DFT results

Calculations on Pm-3m K3AuO (100) on a Pmc21 AlGaN2 (100) [wurtzite (11-20)] substrate with r²SCAN+rVV10 yield a shortest distance across of 1.82 Å.